Calculated properties

We ran HSE06 hybrid DFT on BiInRb2BrCl5 (space group P1, no. 1) and found that its unit cell volume (10 atoms) is 371.4 Å³ and its volume per atom is 37.14 Å³.
We ran r2SCAN meta-GGA on Mn3Sc5Ca (space group P2/m, no. 10) and found that its unit cell volume (Z = 2) is 414.2 Å³.
When LaSrNO (space group R3m, no. 160) is calculated with r²SCAN+D3(BJ), the unit cell volume (hexagonal axes) is 215.2 Å³, the number of formula units Z is 3 and the volume per atom is 17.93 Å³.
We ran HSE03 on Pt3V2 (space group Cmcm, no. 63) and found that its unit cell volume is 282.7 Å³, its number of atoms in the cell is 20 and its volume per atom is 14.13 Å³.